| Formula | Symmetry | Case | Method | Remark | Result |
|---|---|---|---|---|---|
| antiperovskite Co3MgC | - | - | GGA-PBEsol | - | lowest optical phonon frequency at Γ (imaginary shown as negative) 166.9 cm⁻¹ |
| Nb4CN | C2/m | - | r²SCAN | - | Fermi-level DOS projected onto Nb 4d orbitals (per eV per Nb atom) 0.61; Fermi-level DOS projected onto C 2p orbitals (per eV per C atom) 0.057; Fermi-level DOS projected onto N 2p orbitals (per eV per N atom) 0.060 |
| NbPtGa | F-43m | - | vdW-DF3-opt1 | - | bulk modulus K 178 GPa |
| Cu3AgBe4(001) surface | P4/mmm | - | r²SCAN | - | E_surf 1.36 J/m^2 |
| FeRh2Pt | I-4m2 | - | r²SCAN | - | density of states at the Fermi level with spin-orbit coupling 0.93 per eV per atom; binding energy per atom relative to free atoms (SOC included) 5.24 eV/atom |
| Pu2HBr3 | C2/m | - | r²SCAN+U | - | principal EFG component V_zz at the H site 0.03 ×10²¹ V/m² |
| Er10Ru10C19 | Cm | - | r²SCAN | - | interband ε_2 at 0.5 eV 23; interband ε_2 at 0.75 eV 16; interband ε_2 at 1 eV 15; interband ε_2 at 1.25 eV 12; interband ε_2 at 1.5 eV 13; interband ε_2 at 2 eV 13 |
| LaMgGa | P-62m | - | r²SCAN+rVV10 | - | crystallographic density D_x 5.09 g/cc; energy relative to competing phases -44 meV per atom; energy of cohesion 3.57 eV/atom; D(E_F) 0.16 per eV per atom |
| Y4SnPS2 | P2/m | - | r²SCAN | - | centre of gravity of the occupied P 3p states with respect to the Fermi energy -3.17 eV; S 3p orbital occupancy per atom 4.7; centre of gravity of the occupied S 3p states with respect to the Fermi energy -4.99 eV |
| MnIn12 | Im-3 | - | r²SCAN | - | Fermi-level DOS projected onto Mn 3d orbitals (per eV per Mn atom) 0.56; Fermi-level DOS projected onto In 5s orbitals (per eV per In atom) 0.092; Fermi-level DOS projected onto In 5p orbitals (per eV per In atom) 0.26 |
| CsCl-type TbMg | - | - | r²SCAN | - | shortest Tb–Mg distance 3.29 angstrom |
| Nb4VW5 | P4/mmm | - | r²SCAN | - | modulus of rigidity (G) 70.4 GPa; Young's modulus (Y) 193 GPa; Poisson's ratio 0.37; crystallographic density D_x 13.6 g/cc; B 244 GPa; elastic anisotropy index Aᵁ 0.61 |
| YMnPdSi2 | I-4m2 | - | r²SCAN | - | Si 3p orbital occupancy per atom 3.2; centre of gravity of the occupied Si 3p states with respect to the Fermi energy -3.59 eV |
| Co4Zn4Sn2SiGe | Imm2 | - | GGA-PBEsol | - | average volume per atom 15.2 Å^3/atom |
| SnAs4Se7 | P-3m1 | - | r²SCAN with spin–orbit coupling | The undoped crystal's own electrons and holes change the coefficient by 10 μV/K or more up to 10¹⁸ per cm³ at 300 K, up to 10¹⁹ at 600 K and up to 10²⁰ at 900 K, and the second set's often at heavier doping and lower temperature too. Those values, of which some even have their sign reversed, hang on the gap, and on giving electrons and holes the same relaxation time. r2SCAN usually makes a gap too narrow. HSE06 gives these bands a gap of 0.42 eV | equilibrium electron-hole pair density of the undoped crystal at 300 K 5.6e+16 cm^-3; equilibrium electron-hole pair density of the undoped crystal at 600 K 3e+18 cm^-3; equilibrium electron-hole pair density of the undoped crystal at 900 K 1.6e+19 cm^-3 |
| Cr0.75Ru0.25O2 | P4_2/mnm | random alloy | r²SCAN+U | - | average volume per atom 9.8 Å^3/atom |
| LaZn2Ga4 | Cmmm | - | r²SCAN | - | reflectivity (450 nm) 68 %; reflectivity (550 nm) 69 %; reflectivity (633 nm) 73 %; reflectivity (650 nm) 74 % |
| CrTiSbO6 | P4_2nm | - | r²SCAN+U | - | bulk modulus K 224 GPa |
| Gd2CN2O2 | P-3m1 | - | SevenNet-l3i5 (machine-learned potential) | - | E_form -2.17 eV/atom |
| HfZr2Hg3 | I4/mmm | - | r²SCAN | - | E_form -0.15 eV/atom |
| Ag2Ga2SeS3(001) surface | C2 | - | band alignment in G0W0 (on r²SCAN's bands) | from the mean of two faces 0.4 eV apart | surface ionisation potential of the most stable crystal face from one-shot GW 6.67 eV; depth of the G0W0 quasiparticle conduction band edge below the vacuum level 4.53 eV |
| CdP2 | I4122 | Ge on P's site | r²SCAN with HSE06 band edges | further charges may be stable | ε(+/-) − E_v 0.23 eV; E_c − ε(+/-) 1.14 eV |
| Ti2AuB2 | Cmmm | - | r²SCAN | - | modulus of rigidity (G) 133 GPa; Young's modulus (Y) 327 GPa; Poisson's ratio 0.23; crystallographic density D_x 8.88 g/cc; B 202 GPa; elastic anisotropy index Aᵁ 0.81 |
| Ba3InO | Pm-3m | - | r²SCAN | - | DOS within ~0.2 eV of E_F 0.938 states/eV per atom; G_Hill 15.98 GPa; modulus of elasticity (Hill average) 41.65 GPa; elastic stiffness constant C11 52.32 GPa; elastic stiffness constant C12 26.87 GPa; elastic stiffness constant C44 18.60 GPa |
| Sr2RhF7(102) surface | P2_1/c | outermost layer F, subsurface 4 F and SrRh, from the bulk band edges | r²SCAN | - | E_vac − E_VBM 6.87 eV |
| Mg6PtCu5 | Cmmm | - | r²SCAN | - | ρλ figure of merit along the worst transport axis 10.3 ×10⁻¹⁶ Ω m² |
| Bi2(CO3)3 | I213 | - | r²SCAN | - | ⟨V_Bader⟩(Bi) 17.3 Å³; ⟨V_Bader⟩(C) 3.4 Å³; ⟨V_Bader⟩(O) 15.4 Å³ |
| Ba2SrTeO6 | R-3 | - | HSE | - | low-frequency dielectric constant 17.6 |
| C8H10ClN3O2 | P-1 | - | HSE | - | calculated direct band gap 3.95 eV; calculated electronic band gap E_g with SOC included 3.94 eV |
| V3O5F | P-1 | - | r²SCAN+U | - | net magnetic moment μ 0.44 μ_B/atom |
| Li2S5O16 | C2/c | - | r²SCAN with spin–orbit coupling | - | valence-band spin splitting 0.00 meV; k-linear spin-splitting coefficient of the valence band 0.00 eV Å; SOC-induced conduction-band spin splitting 0.00 meV; CB spin-splitting coefficient α 0.00 eV Å |
| GeNb2O5 | P21/c | - | r²SCAN | - | net magnetic moment μ 0.00 μ_B/atom |